Calculated properties

[r2SCAN meta-GGA] Nb2Ru5AlSi2 (space group P4/mbm): ρλ along the worst axis = 73.8 ×10⁻¹⁶ Ω m²